First-principles data

We ran r²SCAN on CdP2 (space group Pna2_1, no. 33) and found that its unit cell volume is 280.6 Å³, its number of atoms in the cell is 12 and its volume per atom is 23.39 Å³.

We ran r2SCAN+rVV10 on Hf2S3 (space group R-3m, no. 166) and found that its conventional cell volume (hexagonal axes, 15 atoms) is 301.3 Å³.

When Ga2In3BN6 (space group P3m1, no. 156) is calculated with SG4, the volume of the conventional unit cell (Z = 1) is 149.4 Å³ and the volume per atom is 12.45 Å³.

When CS14 (space group R-3m) is calculated with rVV10, the unit-cell volume (hexagonal axes) is 1143 Å³ and the number of atoms in the cell is 45.